{"formula": "tetragonal CsN2Nb", "sg": "I-42d", "xc": "hybrid DFT (HSE06)", "theoretical band gap [eV]": 2.63}
{"formula": "orthorhombic CuS3TlZr", "sg": "Cmcm", "xc": "hybrid DFT (HSE06)", "theoretical band gap [eV]": 1.55}
{"formula": "monoclinic AsP7", "sg": "Cm", "xc": "hybrid DFT (HSE06)", "theoretical band gap [eV]": 0.11}
{"formula": "hexagonal As2Cl2RuW", "sg": "P-6m2", "xc": "PBE+D3(BJ)", "theoretical band gap [eV]": 0.00}
{"formula": "monoclinic I3OsPr3", "sg": "P21/m", "xc": "hybrid DFT (HSE06)", "remark": "4f levels left out", "theoretical band gap [eV]": 0.40}
{"formula": "trigonal MoS4Se2W2", "sg": "P3m1", "xc": "GFN1-xTB (tight binding)", "theoretical band gap [eV]": 1.08}
{"formula": "Zn4TeO7", "sg": "F-43m", "xc": "hybrid DFT (HSE06)", "theoretical band gap [eV]": 1.62}
{"formula": "cristobalite-like boron orthophosphate", "case": "P = 1.5 GPa", "xc": "mBJ", "theoretical band gap [eV]": 10.23}